DFT results

Crystal & Space group & Functional & Remark & Total magnetic moment per formula unit [μB] \\
\hline
CsMnAs & #129 & r2SCAN+D3(BJ) & not the ground state; doubtful: it relaxed to a cell whose proportions differ from the given one's by over 8% & 4.73 \\